## monoclinic zirconia, interstitial aluminum
HSE06 results
remark: further charges may be stable
(+/3+) thermodynamic transition level above the valence band edge: 4.34 eV
(+/3+) thermodynamic transition level below the conduction band edge: 0.92 eV